DFT results

Task: estimate the GFN1-xTB (tight binding) result for Ga4NAs3 (#156).
Answer: cell volume V 169.3 Å³ and number of formula units Z 1